Compound; Symmetry; Method; Remark; Result
MoReS₂Te₂; Imm2, No. 44; SevenNet-0 (machine-learned potential); -; "cell volume 551.1 Å³; number of atoms in the cell 24; volume per atom 22.96 Å³"
Th-Cd compound ThCd₂; P6/mmm, No. 191; GGA-PBEsol; -; "volume of the conventional unit cell 73.50 Å³; number of formula units Z 1"
Pd₂GeSi; P2₁, No. 4; PET-MAD-S 1.6 (machine-learned potential); -; "unit cell volume 122.1 Å³; number of formula units Z 2"
Ag₂Al₂TeS₃; C2, No. 5; r²SCAN; -; "unit cell volume 372.6 Å³; number of formula units Z 2"
Al₆N₅As; R3, No. 146; HSE; -; volume of the conventional unit cell (hexagonal axes, 36 atoms) 429.6 Å³
Mn-Pt compound Mn₃Pt; Pm3̄m, No. 221; GGA-PBEsol; "not the ground state; doubtful"; "unit-cell volume 46.66 Å³; number of atoms in the cell 4"
B2 CoHf; -; PET-OMat-S (machine-learned potential); not the ground state; "unit-cell volume 31.49 Å³; number of formula units Z 1"
LaEuVPO₈; I4̄m2, No. 119; GGA-PBEsol; -; "cell volume V 332.4 Å³; number of atoms in the cell 24; volume per atom 13.85 Å³"
MnVSe₃F; P3m1, No. 156; r²SCAN+rVV10; -; "unit cell volume 1484 Å³; number of formula units Z 13"
In2Zr6N3S6; R-3; r²SCAN; -; "cell volume V (hexagonal axes) 1025 Å³; number of formula units Z 3; volume per atom 20.09 Å³"
KNF5; C2/m; r²SCAN+rVV10; -; unit-cell volume (28 atoms) 427.0 Å³
ordered Ge₀.₂₅Si₀.₇₅O₂; P2/m, No. 10; GGA-PBEsol; -; "conventional cell volume (12 atoms) 99.94 Å³; volume per atom 8.328 Å³"
rock-salt tantalum carbide; -; HSE; -; "cell volume 88.04 Å³; number of formula units Z 4"
cesium rubidium nickel fluoride (CsRbNiF₆); F4̄3m, No. 216; r²SCAN; -; "unit cell volume 655.9 Å³; number of formula units Z 4"
ZrNbSe2Te2; C2/m; r²SCAN+D3(BJ); -; "cell volume 313.0 Å³; number of formula units Z 2; volume per atom 26.09 Å³"
La₂AsSe; Pmmn, No. 59; GGA-PBEsol; -; cell volume V (8 atoms) 223.4 Å³
K₂PdCl₆ (potassium hexachloropalladate(IV)); Fm3̄m, No. 225; GGA-PBE; -; cell volume V (Z = 4) 974.1 Å³
Ni5AuSn2; Amm2; GGA-PBEsol; -; cell volume (Z = 2) 214.6 Å³
ZrNbCN; P4/mmm, No. 123; r²SCAN; -; volume of the conventional unit cell (4 atoms) 47.22 Å³
Mn-Fe-Al-Sn compound Mn₂Fe₄Al₃Sn₃; Imm2, No. 44; HSE; -; "volume of the unit cell 434.1 Å³; number of atoms in the cell 24"
Nb-W compound NbW₆; Fmmm, No. 69; PET-MAD-S 1.6 (machine-learned potential); -; unit cell volume (28 atoms) 454.7 Å³
MoCu3Ga3; R-3m; r²SCAN; -; "volume of the unit cell (hexagonal axes) 319.0 Å³; number of atoms in the cell 21; volume per atom 15.19 Å³"
MgBe2P2; P-3m1; HSE; -; unit cell volume (5 atoms) 70.95 Å³
Hf-Ni-Ga compound Hf₆NiGa₂; P6̄2m, No. 189; r²SCAN; -; "volume of the conventional unit cell (9 atoms) 172.5 Å³; volume per atom 19.17 Å³"